- hexagonal ScIrSn (P6̄2m, #189): PET-MAD-S 1.6 (machine-learned potential) unit cell volume 168.0 Å³, number of formula units Z 3
- tetragonal CsRbHgGeSe₄ (I4̄, #82): PBEsol unit cell volume (Z = 2) 523.5 Å³